First-principles data

Formula  Space group  Case  Method  Remark  Result
MnNi3Pt  I4mm  -  r2SCAN meta-GGA  not the ground state  D(E) averaged from about 0.2 eV below to about 0.2 eV above E<sub>F</sub> 0.633 states/eV per atom; spin polarization ratio near the Fermi energy -54.04 %; max. atomic spin moment m<sub>s</sub> 3.825 μ_B
BaSrSnS<sub>4</sub>  No. 40  -  MACE-MPA-0 (machine-learned potential)  -  polycrystalline shear wave velocity 2.020 km s⁻¹; Θ<sub>D</sub> (elastic) 216.4 K
SrZn<sub>2</sub>Sb<sub>2</sub>  No. 164  gap: HSE06, wavelength: 365, period: 100, width: 30, height: 200  r²SCAN, with independent particles  -  film refractive index at 365 nm 3.46; film extinction coefficient at 365 nm 2.96
Mg<sub>2</sub>MnN<sub>3</sub>  No. 2  -  WC  -  max. atomic spin moment m<sub>s</sub> 0.938 μ_B